Computed values

monoclinic Pd2Pt3Ga2 (space group C2/m, No. 12); r²SCAN; unit cell volume: 212.9 Å³; number of formula units Z: 2; volume per atom: 15.21 Å³
RbTmCl4 (space group C2/c); r2SCAN+rVV10; unit cell volume (Z = 4): 739.4 Å³
tetragonal BaMnSb2 (space group I4/mmm, No. 139); SevenNet-l3i5 (machine-learned potential) (remark: not the ground state); unit cell volume (Z = 4): 496.3 Å³; volume per atom: 31.02 Å³
monoclinic Y4SiPTe2 (space group P2/m, No. 10); r²SCAN; unit cell volume (8 atoms): 213.8 Å³
AlSb (space group Pa-3); PBEsol; unit cell volume (16 atoms): 424.9 Å³
monoclinic SnGe7Se8 (space group Cm, No. 8); rev-vdW-DF2; unit cell volume: 768.2 Å³; number of formula units Z: 2
cubic VMn2As (space group Fm-3m, No. 225); PBEsol; unit cell volume (16 atoms): 180.9 Å³; volume per atom: 11.30 Å³
MoWS6 (space group P4cc); rev-vdW-DF2; unit cell volume (16 atoms): 387.5 Å³
monoclinic AuInCl4 (space group C2/m, No. 12); PBE+D3(BJ); unit cell volume (12 atoms): 308.2 Å³
cubic Sc6Rh7Al16 (space group Fm-3m, No. 225); r²SCAN; unit cell volume: 1861 Å³; number of formula units Z: 4
CuF2 (space group Pca21); r2SCAN+rVV10; unit cell volume (Z = 4): 135.5 Å³
V2TaNbO8 (space group Immm); PBEsol; unit cell volume: 259.5 Å³; number of atoms in the cell: 24; volume per atom: 10.81 Å³
rhombohedral AgCSe3 (space group R-3c, No. 167); r²SCAN; unit cell volume (hexagonal axes): 669.8 Å³; number of atoms in the cell: 30
orthorhombic ScAl2N3 (space group Cmc21, No. 36); PET-MAD-S 1.6 (machine-learned potential); unit cell volume: 277.1 Å³; number of formula units Z: 4
tetragonal Rh2VSn (space group I4/mmm, No. 139); r2SCAN+D4; unit cell volume: 120.6 Å³; number of formula units Z: 2
hexagonal Ba3ReH7 (space group P63/mmc, No. 194); PET-OMat-S (machine-learned potential); unit cell volume: 409.1 Å³; number of formula units Z: 2
Ta4N3 (space group I4/mmm); r2SCAN+SOC; unit cell volume: 164.5 Å³; number of atoms in the cell: 14
cubic PdAl2 (space group Fm-3m, No. 225); PET-OMat-S (machine-learned potential); unit cell volume (12 atoms): 209.8 Å³; volume per atom: 17.48 Å³
hexagonal TlScSe2 (space group P63/mmc, No. 194); r2SCAN+rVV10; unit cell volume (8 atoms): 204.6 Å³
monoclinic Ni2Ag5 (space group C2/m, No. 12); PBEsol; unit cell volume (Z = 2): 207.7 Å³
monoclinic Ca4Au2Bi5 (space group P2/m, No. 10); r2SCAN+rVV10; unit cell volume (11 atoms): 306.8 Å³
orthorhombic PtCo6CuAl8 (space group Pmmm, No. 47); LDA; unit cell volume (16 atoms): 185.3 Å³; volume per atom: 11.58 Å³
cubic Sc3TlO (space group Pm-3m, No. 221); HSE06; unit cell volume: 87.33 Å³; number of formula units Z: 1; volume per atom: 17.47 Å³
SnSi3 (space group P-4m2); PET-OMat-S (machine-learned potential); unit cell volume: 95.25 Å³; number of atoms in the cell: 4; volume per atom: 23.81 Å³
Ti3SeS2 (space group P-6m2); GFN1-xTB (tight binding); unit cell volume: 98.83 Å³; number of formula units Z: 1
tetragonal Ni5Be3 (space group P4/mmm, No. 123); r²SCAN; unit cell volume (Z = 1): 73.84 Å³
CaTi2SnS6 (space group P4/mmm); PBE; unit cell volume (10 atoms): 213.3 Å³
trigonal Hf2SSeTe2 (space group P3m1, No. 156); rev-vdW-DF2; unit cell volume: 159.9 Å³; number of formula units Z: 1; volume per atom: 26.66 Å³
orthorhombic Lu2NiSn6 (space group Cmmm, No. 65); r²SCAN; unit cell volume: 420.1 Å³; number of atoms in the cell: 18
Sr2ZnSbAs (space group Cmc21); r²SCAN; unit cell volume (Z = 4): 603.7 Å³
tetragonal LaRhAl5 (space group P4/mmm, No. 123); r²SCAN; unit cell volume: 135.2 Å³; number of atoms in the cell: 7; volume per atom: 19.31 Å³
Cs2BiSbO4 (space group C2); PBEsol; unit cell volume: 378.0 Å³; number of formula units Z: 2; volume per atom: 23.63 Å³